Q: What does DFT (r2SCAN) give for In8Ba8O19 (space group Cm)?
A: The static dielectric constant is 15.7.